Simulation summary

| Crystal | Space group | Case | Method | Remark | Result |
|---|---|---|---|---|---|
| monoclinic strontium uranium plutonium phosphide Sr3UPu2P6 | #12 | - | r2SCAN+rVV10 | - | hull distance 0.0 meV/atom; atomisation energy per atom 4.73 eV/atom; DOS at E_F 0.69 per eV per atom; unrenormalized Sommerfeld coefficient γ_0 19.7 mJ/(mol K²); theoretical density 6.31 g/cm^3; formation energy with SOC -1.377 eV/atom |
| Co-alloyed Pd2Al3 (Co site fraction 1/8 on the Pd sublattice) | - | - | r2SCAN meta-GGA | - | volume change relative to the constituent elements 1.76 %; ΔH_f -0.7568 eV/atom; energy above the convex hull of competing phases 0.0122 eV/atom |
| cubic intermetallic Sc12Fe6Sn | #204 | - | r2SCAN meta-GGA | - | hull distance 95 meV/atom; atomisation energy per atom 4.28 eV/atom; DOS at E_F 0.85 per eV per atom; unrenormalized Sommerfeld coefficient γ_0 38.2 mJ/(mol K²); theoretical density 4.38 g/cm^3; formation energy with SOC -0.091 eV/atom |
| orthorhombic yttrium bismuth iridium oxide Y2BiIrO8 | #65 | - | r2SCAN meta-GGA | - | C_V at 50 K 41 J/(mol K); C_V at 100 K 102 J/(mol K); C_V at 200 K 190 J/(mol K); C_V at 298 K 235 J/(mol K); C_V at 600 K 280 J/(mol K); C_V at 1000 K 292 J/(mol K) |
| Y3Ir2 | P-3m1 | - | r2SCAN meta-GGA | - | hull distance 14 meV/atom; atomisation energy per atom 6.15 eV/atom; DOS at E_F 0.54 per eV per atom; unrenormalized Sommerfeld coefficient γ_0 6.40 mJ/(mol K²); theoretical density 9.19 g/cm^3; formation energy with SOC -0.809 eV/atom |
| hexagonal platinum arsenide Pt2As | #194 | - | r2SCAN meta-GGA | - | hull distance 29 meV/atom; atomisation energy per atom 5.02 eV/atom; DOS at E_F 0.31 per eV per atom; unrenormalized Sommerfeld coefficient γ_0 2.19 mJ/(mol K²); theoretical density 15.09 g/cm^3; formation energy with SOC -0.246 eV/atom |
| glassy Nb2O5-La2O3 (43 mol% La2O3, balance Nb2O5) | - | - | r2SCAN+rVV10 | a learned potential made the glass | vibrational entropy at 300 K 2.67 k_B per atom; phonon zero-point energy 64.2 meV/atom |
| Ni2Cu | I41/amd | (001) surface, 10.5 Å film | PBEsol+DMFT | - | Sommerfeld parameter γ 49.17 mJ/(mol K²) |